AM05 predicts that HfMnP (P4/nmm) (remark: another spin order may be lower) has a net magnetic moment per f.u. of 1.76 Bohr magnetons. r²SCAN gives CuZnSn4O10 (Amm2) (remark: another spin order may be lower) a net magnetic moment per f.u. of 1.00 Bohr magnetons. PBE+U gives Eu2CaO3 (C2/c) a net magnetic moment per f.u. of 14.00 Bohr magnetons. r²SCAN predicts that Nb5Sb4 (I4/m) has a net magnetic moment per f.u. of 0.00 Bohr magnetons. r2SCAN+rVV10 predicts that Be3Hg2Si5As10 (I-4) has a net magnetic moment per f.u. of 0.00 Bohr magnetons. r²SCAN predicts that yttrium dodecaboride (YB12) (Fm-3m) has a net magnetic moment per f.u. of 0.00 Bohr magnetons. vdW-DF-C09 predicts that RePd5Si (P4/mmm) (remark: another spin order may be lower) has a net magnetic moment per f.u. of 2.46 Bohr magnetons. r²SCAN predicts that NiCoO(CN2) (Pmn21) has a net magnetic moment per f.u. of 0.00 Bohr magnetons.